Simulation summary

## AuI (P42/ncm)
r2SCAN and r2SCAN+rVV10 results
electronic contribution to the dielectric constant: 6.58
ionic dielectric constant: 1.06
optical index n: 2.56
double refraction: 0.142
sub-gap reflectivity R: 0.193
electronic polarizability volume: 9.91 Å³ per formula unit

## LaMg2H7 (P41212)
HSE06 results
electronic contribution to the dielectric constant: 5.38
optical index n: 2.32
double refraction: 0.026
sub-gap reflectivity R: 0.158
electronic polarizability volume: 13.6 Å³ per formula unit